{"compound": "orthorhombic CoHf₂Sc", "space_group": "Pnma", "method": "DFT-r2SCAN", "interband part of Im ε(ω) at a photon energy of 0.5 eV": 75, "interband part of Im ε(ω) at a photon energy of 0.75 eV": 37, "interband part of Im ε(ω) at a photon energy of 1 eV": 35, "interband part of Im ε(ω) at a photon energy of 1.25 eV": 35, "interband part of Im ε(ω) at a photon energy of 1.5 eV": 27, "interband part of Im ε(ω) at a photon energy of 2 eV": 23}
{"compound": "monoclinic GeO₆SiSr₂", "space_group": "P2₁", "system": "lattice fixed to that of Ba₂SiGeO₆", "method": "DFT-r2SCAN", "lowest ω_opt(Γ) (< 0 if imaginary) [cm^-1]": -38.30, "ε∞ (isotropic average)": 2.705, "directionally averaged long-wavelength refractive index": 1.645}
{"compound": "rhombohedral C₃Ga₄", "space_group": "R3̄m", "system": "+1.6% isotropic strain within the (0001) plane", "method": "optB88-vdW", "computed minimum direct band gap [eV]": 0.987}
{"compound": "(213̄0)-oriented beta-copper(I) thiocyanate surface", "space_group": "P6₃mc", "system": "terminated by CuSCN over CuSCN", "method": "DFT-r2SCAN", "Cu surface-atom displacement along the outward normal, referenced to the slab center [Å]": -1.03, "C surface-atom displacement along the outward normal, referenced to the slab center [Å]": -0.01, "N surface-atom displacement along the outward normal, referenced to the slab center [Å]": -0.19, "S surface-atom displacement along the outward normal, referenced to the slab center [Å]": 0.27}
{"compound": "tetragonal BiMnPt₅", "space_group": "P4/mmm", "method": "DFT-r2SCAN", "Re(ε) at 633 nm": -8.5, "imaginary part of the dielectric function at 633 nm": 30}
{"compound": "cubic BiRhSe", "space_group": "P2₁3", "method": "DFT-r2SCAN", "remark": "signs depend on the cell's orientation", "piezo constant e14 [C m⁻²]": -0.20}
{"compound": "triclinic C₁₁H₉BrN₂O₂", "space_group": "P1̄", "method": "r2SCAN+rVV10", "electron effective mass at 13° from [111̄] [m0]": 5.1, "electron m* at 13° relative to the a axis [m0]": 8.1, "me* at 20° from b [m0]": 25}
{"compound": "rhombohedral MoSeTe", "space_group": "R3m", "method": "r2SCAN+rVV10", "me* [m0]": 0.66}